AMSET without the carriers' screening of phonons (r²SCAN's bands fitted to HSE06's, with spin-orbit coupling) gives CuAu-ordered Ga2AsP a Seebeck coefficient calculated with AMSET at 600 K and an electron concentration of 10¹⁹ cm⁻³ of -347 μV K⁻¹, an electron POP scattering rate at 600 K (undoped crystal) of 26.5 per ps, a fraction of electron scattering due to polar phonons in the pure crystal at 600 K of 85 % and an n-type electrical conductivity from AMSET at a carrier density of 10¹⁹ cm⁻³ and T = 600 K of 175 S/cm.